{"formula": "La2MgZn intermetallic", "sg": "P4/mmm, #123", "xc": "r2SCAN", "partial DOS of La 5d states at EF per eV and La atom": 1.23, "partial DOS of La 4f states at EF per eV and La atom": 0.11, "partial DOS of Zn 3d states at EF per eV and Zn atom": 0.016}